Q: What does PBE+U give for Ba5VSn4O15 (Cmmm) (remark: another spin order may be lower)?
A: The net magnetic moment is 0.97 μB per formula unit.

Q: What does r²SCAN give for LiSi3BO8 (P-4)?
A: The total spin moment per formula unit is 0.00 μB.

Q: What does PBE give for ScTi2Ga4 (I4/mmm)?
A: The net magnetisation is 0.00 μB per formula unit.

Q: What does r²SCAN give for Na2PbO3 (sodium metaplumbate) (Immm)?
A: The net magnetisation is 0.00 μB per formula unit.